Calculated properties

Formula & Space group & Method & Result \\
\hline
ordered Ga$_{0.875}$Al$_{0.125}$P & P$\bar{4}$m2, no. 115 & GGA-PBEsol & unit-cell volume (16 atoms) 322.5 Å³ \\
Hf$_{2}$NbSi$_{4}$Zr & Pmm2, no. 25 & GGA-PBEsol & unit-cell volume (8 atoms) 135.1 Å³ \\
Cs$_{2}$O$_{3}$Th & C2/m, no. 12 & r²SCAN+rVV10 & unit-cell volume (Z = 4) 528.7 Å³ \\
LiO$_{3}$Sb & Pnna, no. 52 & r²SCAN & unit-cell volume 216.8 Å³; number of formula units Z 4 \\
CuGa$_{2}$ & Fm$\bar{3}$m, no. 225 & r²SCAN+rVV10 & unit-cell volume 187.6 Å³; number of formula units Z 4 \\
Ag$_{2}$SiTe$_{3}$ & C2/c, no. 15 & r²SCAN & unit-cell volume 766.0 Å³; number of formula units Z 4 \\
Cu$_{3}$Mo$_{3}$Ru$_{2}$ & P$\bar{4}$m2, no. 115 & PET-OMat-S (machine-learned potential) & unit-cell volume 111.1 Å³; number of atoms in the cell 8 \\
AgNi$_{2}$V & P4/mmm, no. 123 & r²SCAN & unit-cell volume (Z = 1) 51.00 Å³; volume per atom 12.75 Å³ \\
Sr7Bi3O2 & I4/mmm & vdW-DF-C09 & unit-cell volume 697.7 Å³; number of atoms in the cell 24; volume per atom 29.07 Å³ \\
CuIn & P6$_{3}$/mmc, no. 194 & LDA & unit-cell volume (4 atoms) 69.93 Å³ \\
LiNbO3-type O$_{3}$TiZn & - & BEEF-vdW & unit-cell volume (hexagonal axes) 323.0 Å³; number of atoms in the cell 30; volume per atom 10.77 Å³ \\
NiCu3Al6 & P3m1 & r²SCAN & unit-cell volume (10 atoms) 142.5 Å³ \\
Mn$_{2}$RbS$_{2}$ & I4/mmm, no. 139 & GGA-PBE & unit-cell volume (Z = 2) 210.2 Å³ \\
NpRb$_{2}$Se$_{6}$U & Fm$\bar{3}$m, no. 225 & r²SCAN+rVV10 & unit-cell volume (40 atoms) 1277 Å³ \\
BaMgAu2 & R-3m & AM05 & unit-cell volume (hexagonal axes, Z = 3) 316.8 Å³; volume per atom 26.40 Å³ \\
SrNiRuSi2 & I-4m2 & SevenNet-0 (machine-learned potential) & unit-cell volume 179.3 Å³; number of formula units Z 2 \\
Co$_{5}$MoTi$_{6}$ & Immm, no. 71 & r²SCAN & unit-cell volume 328.6 Å³; number of atoms in the cell 24 \\
BaCs$_{2}$Sn$_{2}$Te$_{4}$ & C2/m, no. 12 & r²SCAN & unit-cell volume (18 atoms) 777.1 Å³; volume per atom 43.17 Å³ \\
InTe$_{2}$ & P$\bar{3}$m1, no. 164 & r²SCAN & unit-cell volume (3 atoms) 91.97 Å³ \\
Sc10Sn3Sb3 & P-62m & r²SCAN+rVV10 & unit-cell volume (Z = 1) 365.8 Å³; volume per atom 22.86 Å³ \\
CdZnO2 & Pmc21 & RPBE & unit-cell volume 119.5 Å³; number of formula units Z 2; volume per atom 14.94 Å³ \\
Bi$_{2}$CuO$_{4}$ & I4/mmm, no. 139 & PET-OMat-S (machine-learned potential) & unit-cell volume 196.2 Å³; number of atoms in the cell 14 \\
O$_{2}$V & I4/m, no. 87 & GGA-PBE & unit-cell volume 291.3 Å³; number of atoms in the cell 24 \\
Ga$_{2}$Sn$_{2}$Sr & I4/mmm, no. 139 & r²SCAN & unit-cell volume (10 atoms) 259.3 Å³ \\